| Crystal | Symmetry | Functional | Result |
|---|---|---|---|
| α-cobaltous iodide | - | vdW-DF3-opt2 | cell volume (3 atoms) 79.86 Å³ |
| LiBO2 | P21/c | vdW-DF-cx | volume of the unit cell (Z = 4) 148.8 Å³ |
| orthorhombic dinickel germanide | - | GGA-PBE | cell volume V (Z = 4) 144.0 Å³ |
| Mg2SbPO6 | Cmcm | PET-OMat-S (machine-learned potential) | unit-cell volume (Z = 4) 505.0 Å³ |
| Mn₇O₈ | I4/mmm | r2SCAN+U | unit cell volume 334.8 Å³; number of formula units Z 2; volume per atom 11.16 Å³ |
| Tl₂TiS₃ | P2₁/m | r²SCAN | volume of the unit cell 287.9 Å³; number of formula units Z 2 |
| Ni3Si | P63/mmc | HSE06 | unit cell volume (8 atoms) 83.14 Å³; volume per atom 10.39 Å³ |
| In₄AlSb₅ | Imm2 | r²SCAN | cell volume V 678.9 Å³; number of formula units Z 2; volume per atom 33.95 Å³ |